* titanium(III) oxide (Ti₂O₃) (space group Immm): r2SCAN+U with independent particles and r2SCAN+U's gap variation of the optical absorption onset with polarisation 0.10 eV, independent-particle electronic dielectric constant 5.36, linear absorption coefficient at a wavelength of 589 nm 1.79 per μm, photovoltaic efficiency limit for an absorber thickness of 30 nm 1.6 %; vs observed: Ti2O3 (R-3c): electronic permittivity 27.7 (along c, IR reflectance oscillator fit)
* cadmium hydroxychloride (Cd(OH)Cl) (space group P6₃mc), gap: G0W0, wavelength: 589, thickness: 500: r2SCAN+rVV10 with independent particles and G0W0's gap variation of the optical absorption onset with polarisation 0.68 eV, linear absorption coefficient at a wavelength of 589 nm 0.00 per μm, photovoltaic efficiency limit for an absorber thickness of 500 nm 0.0 %, independent-particle electronic dielectric constant 3.17, Vd 48.9